DFT results

Task: estimate the GGA-PBEsol result for NbMo2TiC4 (C2/m).
Answer: unit cell volume (16 atoms) 164.5 Å³

Task: estimate the r²SCAN result for MgCu2-type Al2La.
Answer: unit cell volume (Z = 8) 537.9 Å³

Task: estimate the r²SCAN result for GaSc3O6 (Cmc21).
Answer: unit cell volume (Z = 4) 441.6 Å³

Q: What does r²SCAN give for BaLiBS3 (P21/c)?
A: The unit cell volume is 519.1 Å³ and the number of formula units Z is 4.

Q: What does r²SCAN give for W2SmLiO8 (P-1)?
A: The unit cell volume (24 atoms) is 305.0 Å³ and the volume per atom is 12.71 Å³.

Q: What does LDA give for WSnS2Se2 (P2/m)?
A: The unit cell volume (6 atoms) is 125.3 Å³ and the volume per atom is 20.88 Å³.

Task: estimate the rSCAN result for cubic Rb2GeF6.
Answer: unit cell volume 604.4 Å³ and number of formula units Z 4

Q: What does GGA-PBEsol give for rock-salt NiO (remark: not the ground state)?
A: The unit cell volume is 68.96 Å³, the number of atoms in the cell is 8 and the volume per atom is 8.620 Å³.

Task: estimate the r²SCAN result for ZnMg3Ca2 (R-3m).
Answer: unit cell volume (hexagonal axes) 466.2 Å³ and number of formula units Z 3

Task: estimate the GGA-PBEsol result for Ir4Ta4SrBa3 (I4mm).
Answer: unit cell volume 622.1 Å³, number of formula units Z 2 and volume per atom 25.92 Å³

Task: estimate the r²SCAN result for GaNi7As2Te2 (I4/mmm).
Answer: unit cell volume (Z = 2) 366.5 Å³

Task: estimate the OFR2 result for ordered Cd0.5Zn0.25Hg0.25Te (Pm).
Answer: unit cell volume 261.1 Å³, number of atoms in the cell 8 and volume per atom 32.63 Å³

Q: What does MACE-MPA-0 (machine-learned potential) give for W5GeSi9 (Fmm2)?
A: The unit cell volume is 819.9 Å³ and the number of atoms in the cell is 60.

Q: What does GGA-PBEsol give for ordered Sn0.75Ge0.25C (P-43m)?
A: The unit cell volume (8 atoms) is 118.8 Å³.

Q: What does r²SCAN give for Os2B3 (P63/mmc)?
A: The unit cell volume is 95.60 Å³ and the number of formula units Z is 2.

Task: estimate the EAM (force field) result for Pt (Fm-3m).
Answer: unit cell volume (4 atoms) 60.24 Å³ and volume per atom 15.06 Å³

Q: What does r²SCAN give for Sr2AsF (Pmmn)?
A: The unit cell volume is 214.1 Å³, the number of atoms in the cell is 8 and the volume per atom is 26.76 Å³.

Q: What does r²SCAN give for FeMn3Ge3 (P4/nmm)?
A: The unit cell volume (14 atoms) is 210.1 Å³.

Task: estimate the LDA result for TiTa (Pm-3m).
Answer: unit cell volume (Z = 1) 32.63 Å³

Q: What does r²SCAN give for ZnCa2Si2O7 (P-421m)?
A: The unit cell volume (Z = 2) is 304.6 Å³ and the volume per atom is 12.69 Å³.

Task: estimate the GGA-PBEsol result for ZnSiN2 (P3m1).
Answer: unit cell volume (Z = 1) 41.80 Å³

Q: What does GGA-PBEsol give for ZrMo2CN2 (I4/mmm)?
A: The unit cell volume is 128.8 Å³ and the number of atoms in the cell is 12.

Q: What does PET-OMat-S (machine-learned potential) give for rhombohedral TiBaO3?
A: The unit cell volume (hexagonal axes, Z = 3) is 203.5 Å³.

Q: What does PBE+U give for Mg8CoNiO10 (P1)?
A: The unit cell volume (Z = 1) is 243.0 Å³.